{"formula": "Ca2Pd6Ga", "sg": "C2/m", "case": "+1% uniaxial strain along [100]", "xc": "HSE06", "mean atomic volume [Å^3/atom]": 18.3}
{"formula": "α-AgGaO2", "sg": "R-3m", "case": "Ga self-interstitial", "xc": "r2SCAN with HSE06 band edges", "remark": "further charges may be stable", "unpaired electron count at charge +3": 0.00, "unpaired electron count at charge +2": 1, "unpaired electron count at charge +1": 0.00}
{"formula": "ordered CuInSe0.5S1.5", "sg": "C2", "xc": "r2SCAN shifted to the HSE06 gap", "long-wavelength refractive index": 2.81, "high-frequency relative permittivity": 7.90, "RI at 589 nm": 2.92, "long-wavelength refractive-index anisotropy": 0.058, "Δn at 589 nm": 0.072, "threshold energy for direct absorption of 1 per micrometer [eV]": 1.13}
{"formula": "ordered Rb0.5Na0.5GaBr4", "sg": "R-3", "xc": "r2SCAN+rVV10", "basal-plane hole effective mass [m_e]": 7.3, "c-axis hole mass mh,c [m_e]": 9.6}
{"formula": "AlN", "case": "Sc-Hf pair (Sc_Al–Hf_Al)", "xc": "HSE06", "total magnetization for charge state q = +1 [μB]": 0, "total magnetization for charge state q = 0 [μB]": 1, "total magnetization for charge state q = -1 [μB]": 2}
{"formula": "TaWS3Te", "sg": "P1", "case": "neutral Te on the Ta site (6-fold site), 24-atom cell, from the pure elements", "xc": "r2SCAN+rVV10", "formation energy [eV]": 6.25}
{"formula": "Cs2ReIBr5", "sg": "I4mm", "xc": "r2SCAN+rVV10", "magnitude of the Re spin magnetic moment with spin-orbit coupling [μB]": 1.93}
{"formula": "ordered zincblende In0.5Ga0.5As", "case": "migration of the Pd interstitial, net charge 0", "xc": "RPA+ on HSE06's orbitals", "remark": "The program warned of gap_may_close", "barrier height for (0 0 1) in-plane migration [eV]": 0.20}
{"formula": "Pd3PtIn4", "sg": "Im-3m", "xc": "r2SCAN-L", "near-Fermi-level density of states (DOS, window half-width ≈ 0.4 eV) [states/eV per atom]": 0.348, "enthalpy of mixing ΔH_mix from the Pm-3m end members PdIn and PtIn [meV per atom]": -4.409}
{"formula": "Sc4MgIr2Cu", "sg": "R-3m", "xc": "r2SCAN", "spectral position of the reflectivity minimum [nm]": 470, "reflectance at the dip [%]": 37}
{"formula": "huntite-type TbFe3(BO3)4 (11-23) surface", "case": "terminated by a half layer of O, with a half layer of Fe, B, 2 O, 2 O (out of 3 O), a half layer of B, Fe, 2 O, 2 O, B (out of BO) and 2 Fe beneath, from the bulk band edges", "xc": "r2SCAN+U", "remark": "4f levels left out", "surface IP [eV]": 7.23}
{"formula": "Mg3Y3RhCuZn", "sg": "P-62c", "xc": "r2SCAN", "formation energy from the elements [eV/atom]": -0.41}